Calculated properties

| Crystal | Space group | System | Functional | Result |
|---|---|---|---|---|
| tetragonal Sr11Ir4O24 | I4_1/a, no. 88 | at T = 300 K | DFT (r2SCAN) | median free path ℓ of the phonons that carry heat 32 nm; median heat-carrier speed 2.6 km s⁻¹; median phonon lifetime (heat-carrying modes) 9.8 ps |
| Y4Al3 | P6/mmm | - | DFT (r2SCAN) | nearest-neighbour Y–Y distance 2.82 Å; nearest-neighbour Al–Al distance 2.87 Å |